Simulation summary

Rb₄KH₅ (R3̄m, no. 166) was studied in r²SCAN+D3(BJ)-ATM, where its volume of the unit cell (hexagonal axes) equals 765.3 Å³, its number of formula units Z equals 3 and its volume per atom equals 25.51 Å³. ZnNbVO₆ (Cm, no. 8) was studied in r2SCAN meta-GGA, where its unit-cell volume (Z = 2) equals 209.1 Å³ and its volume per atom equals 11.62 Å³.